[Ziman's formula (on r²SCAN's electron-phonon coupling, with PBEsol's spin-orbit correction)] TaTc in Pm-3m: rise of the phonon-limited resistivity with temperature at 300 K in r2SCAN, with any correction for spin-orbit coupling = 0.378 % per K
[Ziman's formula (on r²SCAN's electron-phonon coupling, with PBEsol's spin-orbit correction)] Hf4N in Pm-3m: rise of the phonon-limited resistivity with temperature at 300 K in r2SCAN, with any correction for spin-orbit coupling = 0.358 % per K
[Ziman's formula (on r²SCAN's electron-phonon coupling, with PBEsol's spin-orbit correction)] Sc5Tl2O2 in #123: rise of the phonon-limited resistivity with temperature at 300 K in r2SCAN, with any correction for spin-orbit coupling = 0.401 % per K